{"compound": "Cu2Fe2WS5", "space_group": "No. 2", "method": "r2SCAN+rVV10", "volume of the unit cell [Å³]": 1389, "number of atoms in the cell": 80}
{"compound": "Te2TiO6", "space_group": "No. 14", "method": "DFT (PBEsol)", "volume of the unit cell [Å³]": 289.9, "number of formula units Z": 2}
{"compound": "AuCuSn2", "space_group": "No. 187", "method": "PET-OMat-S (machine-learned potential)", "volume of the unit cell [Å³]": 172.8, "number of formula units Z": 2, "volume per atom [Å³]": 21.60}
{"compound": "Ta7Ni", "space_group": "Pm-3", "method": "DFT (r2SCAN)", "volume of the unit cell (Z = 1) [Å³]": 139.4}
{"compound": "MoNiGe", "space_group": "No. 74", "method": "PET-OMat-S (machine-learned potential)", "volume of the unit cell (12 atoms) [Å³]": 159.9, "volume per atom [Å³]": 13.32}
{"compound": "Nb2IrAl3", "space_group": "No. 194", "method": "DFT (PBEsol)", "volume of the unit cell [Å³]": 183.1, "number of atoms in the cell": 12, "volume per atom [Å³]": 15.26}
{"compound": "Ta2W2Nb", "space_group": "No. 12", "method": "PET-MAD-S 1.6 (machine-learned potential)", "volume of the unit cell [Å³]": 171.4, "number of formula units Z": 2, "volume per atom [Å³]": 17.14}
{"compound": "VPO5", "space_group": "No. 176", "method": "DFT (r2SCAN)", "volume of the unit cell (14 atoms) [Å³]": 185.2, "volume per atom [Å³]": 13.23}
{"compound": "bcc K", "method": "PET-OMAD-S (machine-learned potential)", "volume of the unit cell (2 atoms) [Å³]": 141.2, "volume per atom [Å³]": 70.58}
{"compound": "Ca3(O3)(SeO3)3", "space_group": "No. 1", "method": "DFT (r2SCAN)", "volume of the unit cell [Å³]": 280.4, "number of atoms in the cell": 18}
{"compound": "Li2AgSb", "space_group": "No. 216", "method": "DFT (r2SCAN)", "volume of the unit cell (Z = 4) [Å³]": 289.4, "volume per atom [Å³]": 18.09}
{"compound": "Cd2SeTe", "space_group": "P3m1", "method": "SG4", "volume of the unit cell [Å³]": 124.7, "number of atoms in the cell": 4}
{"compound": "monoclinic V6C5", "space_group": "No. 12", "method": "DFT (r2SCAN)", "volume of the unit cell (Z = 2) [Å³]": 213.2}
{"compound": "Mg2HgZn5Te8", "space_group": "No. 156", "method": "PET-OMat-S+D3(BJ) (machine-learned potential)", "volume of the unit cell [Å³]": 482.9, "number of formula units Z": 1}
{"compound": "ScMoO4Cl", "space_group": "No. 12", "method": "DFT (r2SCAN)", "volume of the unit cell [Å³]": 529.8, "number of formula units Z": 4, "volume per atom [Å³]": 18.92}
{"compound": "CaAuBiSe3", "space_group": "No. 11", "method": "DFT (PBEsol)", "volume of the unit cell [Å³]": 294.9, "number of formula units Z": 2}
{"compound": "LiGaAs4", "space_group": "No. 76", "method": "r2SCANh", "volume of the unit cell [Å³]": 567.8, "number of formula units Z": 4}
{"compound": "BeCd4SSe4", "space_group": "No. 44", "method": "DFT (PBEsol)", "volume of the unit cell (20 atoms) [Å³]": 497.3}
{"compound": "BaIrRhO6", "space_group": "No. 162", "method": "SOGGA", "volume of the unit cell (Z = 2) [Å³]": 262.7}
{"compound": "FeRh2In", "space_group": "No. 166", "method": "r2SCAN+rVV10", "remark": "not the ground state", "volume of the unit cell (hexagonal axes, 12 atoms) [Å³]": 177.3, "volume per atom [Å³]": 14.78}
{"compound": "CrTiBr6", "space_group": "No. 163", "method": "r2SCAN+U+rVV10", "volume of the unit cell [Å³]": 445.0, "number of atoms in the cell": 16}
{"compound": "InCu2BiSb2", "space_group": "No. 160", "method": "DFT (PBE)", "volume of the unit cell (hexagonal axes) [Å³]": 437.1, "number of atoms in the cell": 18}
{"compound": "GaPO4", "space_group": "No. 216", "method": "optB86b-vdW", "volume of the unit cell [Å³]": 454.4, "number of formula units Z": 4}
{"compound": "In2Sb", "space_group": "No. 194", "method": "TM", "volume of the unit cell (6 atoms) [Å³]": 154.5, "volume per atom [Å³]": 25.75}
{"compound": "Mg2Ta2O7", "space_group": "No. 227", "method": "DFT (PBEsol)", "volume of the unit cell [Å³]": 1054, "number of formula units Z": 8}
{"compound": "Nb7Pt", "space_group": "No. 139", "method": "MACE-MPA-0 (machine-learned potential)", "volume of the unit cell (Z = 2) [Å³]": 284.1}
{"compound": "Cu12Hg5BeIn12S30", "space_group": "No. 1", "method": "r2SCANh", "volume of the unit cell [Å³]": 1298, "number of atoms in the cell": 60}
{"compound": "Sr2AgZn", "space_group": "No. 38", "method": "DFT (r2SCAN)", "volume of the unit cell (8 atoms) [Å³]": 252.9}
{"compound": "ReMoO6", "space_group": "P4212", "method": "MACE-MPA-0 (machine-learned potential)", "volume of the unit cell (Z = 2) [Å³]": 222.5}
{"compound": "W", "method": "DFT (PBE)", "volume of the unit cell [Å³]": 32.24, "number of atoms in the cell": 2, "volume per atom [Å³]": 16.12}
{"compound": "GdY17Ga6O36", "space_group": "P1", "method": "DFT (r2SCAN)", "volume of the unit cell (60 atoms) [Å³]": 797.4, "volume per atom [Å³]": 13.29}
{"compound": "SiGeAs2O", "space_group": "No. 4", "method": "SevenNet-l3i5 (machine-learned potential)", "remark": "doubtful: it relaxed to a cell whose proportions differ from the given one's by over 8%", "volume of the unit cell (Z = 2) [Å³]": 211.2, "volume per atom [Å³]": 21.12}